First-principles data

Crystal & Space group & Case & Functional & Remark & Result \\
\hline
GeS & P2$_1$/m, no. 11 & holes in the valence band & r2SCAN with spin–orbit coupling & The undoped crystal's own electrons and holes change the coefficient by 10 μV/K or more up to 10¹⁹ per cm³ at 600 K and up to 10¹⁹ at 900 K, and the second set's often at heavier doping and lower temperature too. Those values hang on the gap, and on giving electrons and holes the same relaxation time. r2SCAN usually makes a gap too narrow. HSE06 gives these bands a gap of 0.47 eV & largest ratio of power factor to scattering time at 300 K 20 ×10¹⁰ W/(m K² s); largest ratio of power factor to scattering time at 600 K 53 ×10¹⁰ W/(m K² s); largest ratio of power factor to scattering time at 900 K 85 ×10¹⁰ W/(m K² s) \\
BaZn$_2$O$_3$ & Immm, no. 71 & nitrogen-on-oxygen substitution (NO), lattice site 4j, frac. coords. 0.5 0 0.21, grown under conditions where the defect forms most readily & r2SCAN with HSE06 band edges & further charges may be stable & defect formation energy at the valence band maximum (q = +3) 0.32 eV; defect formation energy at the valence band maximum (q = +2) 1.04 eV; defect formation energy at the valence band maximum (q = +1) 1.63 eV; defect formation energy at the valence band maximum (q = 0) 2.44 eV; defect formation energy at the valence band maximum (q = -1) 3.79 eV \\
Zn$_2$PtBr$_8$ & C2/m, no. 12 & - & r2SCAN+rVV10 & - & Zn 3d orbital occupancy per atom 10; band center ε_3d − E$_{VBM}$ of occupied Zn states -5.86 eV; Pt 5d orbital occupancy per atom 8.3; band center ε_5d − E$_{VBM}$ of occupied Pt states -3.55 eV; Br 4p orbital occupancy per atom 5.4; band center ε_4p − E$_{VBM}$ of occupied Br states -1.98 eV \\
MgMoB4 & P6/mmm & - & r²SCAN & - & Mo 4d orbital occupancy per atom 5.0; band center ε_4d − E$_F$ of occupied Mo states -4.10 eV; B 2p orbital occupancy per atom 2.7; band center ε_2p − E$_F$ of occupied B states -5.37 eV \\